compound, symmetry, system, theory, remark, result
CdZnTe2, #160, chromium substituting for zinc (Cr_Zn), r²SCAN+rVV10 with HSE06 band edges, further charges may be stable, (+1/0) thermodynamic transition level above the valence band edge 0.25 eV; (+1/0) thermodynamic transition level below the conduction band edge 1.44 eV; (0/−1) thermodynamic transition level above the valence band edge 1.17 eV; (0/−1) thermodynamic transition level below the conduction band edge 0.51 eV
ilmenite-type MgTiO3, -, titanium antisite on the magnesium site (Ti_Mg), r²SCAN with HSE06 band edges, further charges may be stable, (+2/+1) thermodynamic transition level above the valence band edge 3.93 eV; (+2/+1) thermodynamic transition level below the conduction band edge 1.38 eV; (+1/0) thermodynamic transition level above the valence band edge 4.33 eV; (+1/0) thermodynamic transition level below the conduction band edge 0.98 eV; (0/−1) thermodynamic transition level above the valence band edge 4.59 eV
orthorhombic ZnSiN2, -, silicon antisite on the zinc site (Si_Zn), DFT-HSE06, further charges may be stable, (+2/0) thermodynamic transition level above the valence band edge 4.14 eV; (+2/0) thermodynamic transition level below the conduction band edge 0.69 eV
YAB (YAl3(BO3)4), R32, Eu on Y's site, r²SCAN with HSE06 band edges, -, (0/−1) thermodynamic transition level above the valence band edge 3.94 eV; (0/−1) thermodynamic transition level below the conduction band edge 3.43 eV
Cd2AsCl2, #14, "oxygen substituting for chlorine (O_Cl), Wyck. 4e, frac. coords [0.42, 0.2, 0.92]", DFT-HSE06, -, (0/−1) thermodynamic transition level above the valence band edge 0.03 eV; (0/−1) thermodynamic transition level below the conduction band edge 1.88 eV
Hg2Cd3SeS4, #119, selenium vacancy (V_Se), DFT-HSE06, further charges may be stable, (+2/0) thermodynamic transition level above the valence band edge 0.83 eV; (+2/0) thermodynamic transition level below the conduction band edge 0.21 eV
Ba2In2O5, #46, lanthanum substituting for barium (La_Ba), DFT-HSE06, further charges may be stable, (+1/0) thermodynamic transition level above the valence band edge 2.17 eV; (+1/0) thermodynamic transition level below the conduction band edge 0.02 eV
Li2In2SiSe6, #9, "tin substituting for indium (Sn_In), at (0.02, 0.4, 0.31), Wyckoff 4a", DD-RSH-CAM, -, (+1/0) thermodynamic transition level above the valence band edge 2.09 eV; (+1/0) thermodynamic transition level below the conduction band edge 0.91 eV; (0/−1) thermodynamic transition level above the valence band edge 2.21 eV; (0/−1) thermodynamic transition level below the conduction band edge 0.78 eV
BaGa2Ge2O8, #14, "silicon substituting for gallium (Si_Ga), Wyck. 4e, frac. coords [0.07, 0.69, 0.06]", DD-RSH-CAM, further charges may be stable, (+1/−1) thermodynamic transition level above the valence band edge 7.16 eV; (+1/−1) thermodynamic transition level below the conduction band edge 0.65 eV
Ag2CdSnS4, Pc, In on Cd's site, DFT-HSE06, -, (+1/0) thermodynamic transition level above the valence band edge 1.56 eV; (+1/0) thermodynamic transition level below the conduction band edge 0.02 eV
Be2SeS, I-42d, Se vacancy, DD-RSH-CAM, further charges may be stable, (+2/+1) thermodynamic transition level above the valence band edge 2.38 eV; (+2/+1) thermodynamic transition level below the conduction band edge 1.83 eV; (+1/0) thermodynamic transition level above the valence band edge 2.52 eV; (+1/0) thermodynamic transition level below the conduction band edge 1.70 eV
Re6Se7I4, #161, "fluorine substituting for iodine (F_I), Wyck. 18b, frac. coords. 0.07 0.4 0.95", r²SCAN+rVV10 with HSE06 band edges, -, (0/−1) thermodynamic transition level above the valence band edge 2.17 eV; (0/−1) thermodynamic transition level below the conduction band edge 0.33 eV
monoclinic LaTaO4, -, interstitial hydrogen atom (H_i), DFT-HSE06, -, (+1/−1) thermodynamic transition level above the valence band edge 4.23 eV; (+1/−1) thermodynamic transition level below the conduction band edge 0.79 eV
MgCdSe2, P3m1, interstitial H, DD-RSH-CAM, -, (+1/−1) thermodynamic transition level above the valence band edge 2.20 eV; (+1/−1) thermodynamic transition level below the conduction band edge 0.89 eV
VO(PO4), P4/n, "Cl on O's site, site 2c at 0.25 0.25 0.75", DFT-HSE06, -, (+1/0) thermodynamic transition level above the valence band edge 1.03 eV; (+1/0) thermodynamic transition level below the conduction band edge 2.07 eV; (0/−1) thermodynamic transition level above the valence band edge 1.99 eV; (0/−1) thermodynamic transition level below the conduction band edge 1.12 eV
MgHgCd2Se4, I-42m, Li on Hg's site, r²SCAN+rVV10 with HSE06 band edges, -, (0/−1) thermodynamic transition level above the valence band edge 0.11 eV; (0/−1) thermodynamic transition level below the conduction band edge 1.50 eV
cassiterite (SnO2), -, zinc–fluorine complex (Zn_Sn–F_O), PBE0, -, (+1/0) thermodynamic transition level above the valence band edge 0.89 eV; (0/−1) thermodynamic transition level above the valence band edge 1.36 eV
LaSb3O9, #63, "tungsten substituting for antimony (W_Sb), 8f (0, 0.38, 0.59)", DD-RSH-CAM, further charges may be stable, (+1/0) thermodynamic transition level above the valence band edge 4.29 eV
kesterite Cu2ZnGeS4, -, lithium substituting for zinc (Li_Zn), r²SCAN with HSE06 band edges, -, (0/−1) thermodynamic transition level above the valence band edge 0.07 eV; (0/−1) thermodynamic transition level below the conduction band edge 1.83 eV
CdP4, #14, "silicon substituting for phosphorus (Si_P), Wyck. 4e, frac. coords [0.4, 0.6, 0.1]", DFT-HSE06, -, (0/−1) thermodynamic transition level above the valence band edge 0.00 eV; (0/−1) thermodynamic transition level below the conduction band edge 1.03 eV
MgZn3O4, #8, "lithium substituting for zinc (Li_Zn), at (0.25, 0, 0.91), Wyckoff 2a", r²SCAN with HSE06 band edges, further charges may be stable, (0/−1) thermodynamic transition level above the valence band edge 0.69 eV; (0/−1) thermodynamic transition level below the conduction band edge 2.38 eV
Ca3Cu2Zn2As4, P-3m1, V on Zn's site, r²SCAN with HSE06 band edges, -, (0/−1) thermodynamic transition level above the valence band edge 0.47 eV; (0/−1) thermodynamic transition level below the conduction band edge 0.20 eV
AgAuCl4, C2/c, Ag on Au's site, r²SCAN+rVV10 with HSE06 band edges, further charges may be stable, (0/−1) thermodynamic transition level above the valence band edge 1.27 eV; (0/−1) thermodynamic transition level below the conduction band edge 0.51 eV
MgO, #225, sodium–sodium complex (Na_Mg–Na_Mg), DFT-HSE06, -, (0/−1) thermodynamic transition level above the valence band edge 0.55 eV; (0/−1) thermodynamic transition level below the conduction band edge 5.99 eV; (−1/−2) thermodynamic transition level above the valence band edge 1.00 eV; (−1/−2) thermodynamic transition level below the conduction band edge 5.54 eV
monoclinic Ga2O3, -, tin–sulfur complex (Sn_Ga–S_O), DFT-r2SCAN, -, (+3/+1) thermodynamic transition level above the valence band edge 0.25 eV
NaPr(SeO4)2, P-1, Mg on Na's site, DFT-HSE06, 4f levels left out, (+1/−1) thermodynamic transition level above the valence band edge 3.54 eV; (+1/−1) thermodynamic transition level below the conduction band edge 2.24 eV
Sr2ZnO3, #62, interstitial hydrogen atom (H_i), DFT-HSE06, -, (+1/−1) thermodynamic transition level above the valence band edge 3.43 eV; (+1/−1) thermodynamic transition level below the conduction band edge 0.86 eV
BaMg(CO3)2, R-3, interstitial H, DD-RSH-CAM, -, (+1/−1) thermodynamic transition level above the valence band edge 5.09 eV; (+1/−1) thermodynamic transition level below the conduction band edge 3.94 eV
MgZnO2, #156, "nitrogen substituting for oxygen (N_O), at (0, 0, 0.61), Wyckoff 1a", r²SCAN with HSE06 band edges, -, (+1/0) thermodynamic transition level above the valence band edge 0.92 eV; (+1/0) thermodynamic transition level below the conduction band edge 2.62 eV; (0/−1) thermodynamic transition level above the valence band edge 2.12 eV; (0/−1) thermodynamic transition level below the conduction band edge 1.41 eV
BaMoO3(SeO3), #14, "nitrogen substituting for oxygen (N_O), Wyck. 4e, frac. coords [0.06, 0.02, 0.23]", DFT-HSE06, further charges may be stable, (+3/+1) thermodynamic transition level above the valence band edge 1.13 eV; (+3/+1) thermodynamic transition level below the conduction band edge 3.29 eV; (+1/−1) thermodynamic transition level above the valence band edge 2.12 eV; (+1/−1) thermodynamic transition level below the conduction band edge 2.31 eV
low quartz (SiO2), -, lithium–boron complex (Li_i–B_Si), DFT-r2SCAN, -, (+1/0) thermodynamic transition level above the valence band edge 0.14 eV
Sr2CaWO6, P21/c, La on Ca's site, r²SCAN with HSE06 band edges, further charges may be stable, (+1/0) thermodynamic transition level above the valence band edge 4.06 eV; (+1/0) thermodynamic transition level below the conduction band edge 0.56 eV